Computed values

Compound  Symmetry  Case  Method  Adsorption energy of OH by HSE06 [eV]  Adsorption energy of O by HSE06 [eV]  Adsorption energy of O less that of OH by HSE06 [eV]
CaPd4P3  P4/mmm  (102) surface  the study of adsorption in HSE06 (starting from r2SCAN's structures)  -0.28  -1.13  -0.85